Simulation summary

We ran DFT-PBEsol on CdTiVO4 (Cm, #8) (remark: doubtful) and found that its conventional cell volume is 150.5 Å³ and its number of atoms in the cell is 14.

When LaCoPbN (P4/nmm, #129) is calculated with DFT (r2SCAN), the conventional cell volume is 154.8 Å³ and the number of atoms in the cell is 8.

We ran r²SCAN+rVV10 on BaSrP2Se6 (P21) and found that its conventional cell volume is 554.6 Å³, its number of formula units Z is 2 and its volume per atom is 27.73 Å³.

We ran DFT (r2SCAN) on Sc2MnVO6 (R3) and found that its conventional cell volume (hexagonal axes) is 327.4 Å³ and its number of formula units Z is 3.

When CaCo2Ga3 (Cmcm, #63) is calculated with DFT (r2SCAN), the conventional cell volume (24 atoms) is 393.1 Å³.

When CsLa2GeCl2 (P-3m1, #164) is calculated with r²SCAN+rVV10, the conventional cell volume is 190.4 Å³ and the number of atoms in the cell is 6.

We ran DFT-PBEsol on ordered Hg0.25Cd0.75S (Amm2, #38) and found that its conventional cell volume (16 atoms) is 399.8 Å³.

When Sr3Ce2ZrP6 (C2/m, #12) is calculated with r²SCAN+rVV10, the conventional cell volume is 606.0 Å³ and the number of formula units Z is 2.

When ZnGeO2 (Cm, #8) is calculated with rev-vdW-DF2, the conventional cell volume (Z = 4) is 213.5 Å³ and the volume per atom is 13.34 Å³.

We ran r²SCAN+D3(BJ) on PdTa2Se5 (Cmcm) and found that its conventional cell volume (Z = 4) is 732.6 Å³.

We ran DFT-PBEsol on nickelphosphide (Ni3P) and found that its conventional cell volume is 337.9 Å³ and its number of formula units Z is 8.

We ran PET-MAD-S 1.6 (machine-learned potential) on Tl2TcFCl5 (I4mm) and found that its conventional cell volume is 454.2 Å³, its number of formula units Z is 2 and its volume per atom is 25.24 Å³.

We ran DFT-PBEsol on BaYAgSTeSe (Cmc2_1, #36) and found that its conventional cell volume (24 atoms) is 634.0 Å³ and its volume per atom is 26.41 Å³.

When MgZn2S3 (I-4m2, #119) is calculated with PET-OMat-S (machine-learned potential), the conventional cell volume (12 atoms) is 253.7 Å³.

When Ca3Y3As2PS3 (Cm, #8) is calculated with hybrid DFT (HSE06), the conventional cell volume (Z = 2) is 573.8 Å³.

We ran DFT-PBE on Lu3Y2P4 (P-3m1, #164) and found that its conventional cell volume is 211.2 Å³ and its number of formula units Z is 1.

When ScHf2N3 (P-3m1) is calculated with hybrid DFT (HSE06), the conventional cell volume is 68.71 Å³ and the number of atoms in the cell is 6.

We ran r²SCAN+rVV10 on AgP3O8 (P-1) and found that its conventional cell volume (Z = 2) is 299.5 Å³ and its volume per atom is 12.48 Å³.

We ran MACE-MPA-0 (machine-learned potential) on Ti4Ta3VMn2 (Amm2, #38) and found that its conventional cell volume is 307.9 Å³ and its number of atoms in the cell is 20.

We ran DFT (r2SCAN) on BaCaPt (Pnma, #62) and found that its conventional cell volume is 368.6 Å³, its number of formula units Z is 4 and its volume per atom is 30.72 Å³.

We ran DFT (r2SCAN) on Sr3N2 (R-3c, #167) and found that its conventional cell volume (hexagonal axes) is 675.9 Å³ and its number of atoms in the cell is 30.

We ran DFT (r2SCAN) on Zr5TiZn4 (P4/mmm) and found that its conventional cell volume (10 atoms) is 188.2 Å³ and its volume per atom is 18.82 Å³.

When ZrInSeS (R3m) is calculated with DFT (r2SCAN), the conventional cell volume (hexagonal axes) is 296.7 Å³ and the number of formula units Z is 3.

We ran DFT-PBEsol on YScTa2O8 (P2) and found that its conventional cell volume (Z = 1) is 144.4 Å³.

We ran SevenNet-l3i5 (machine-learned potential) on TiTaO4 (P-4m2, #115) and found that its conventional cell volume is 62.73 Å³ and its number of atoms in the cell is 6.

We ran r²SCAN+rVV10 on tetragonal AgInS2 and found that its conventional cell volume is 387.8 Å³, its number of atoms in the cell is 16 and its volume per atom is 24.24 Å³.

We ran DFT-PBE on WTiN2 (P3m1, #156) and found that its conventional cell volume (Z = 2) is 80.37 Å³ and its volume per atom is 10.05 Å³.

We ran r²SCAN+rVV10 on LaAgBi2 (P4/nmm, #129) and found that its conventional cell volume is 224.6 Å³ and its number of formula units Z is 2.

We ran PET-OMat-S (machine-learned potential) on Y2Pt2Ni (Immm, #71) and found that its conventional cell volume is 199.6 Å³, its number of atoms in the cell is 10 and its volume per atom is 19.96 Å³.

When chalcopyrite LiInSe2 is calculated with PET-OMat-S+D3(BJ) (machine-learned potential), the conventional cell volume (Z = 4) is 409.3 Å³.

We ran DFT-PBE on Li7CuGe2 (R-3m, #166) and found that its conventional cell volume (hexagonal axes) is 440.1 Å³, its number of formula units Z is 3 and its volume per atom is 14.67 Å³.

We ran DFT-PBE on EuIn2 (P-6m2, #187) and found that its conventional cell volume is 427.5 Å³ and its number of atoms in the cell is 15.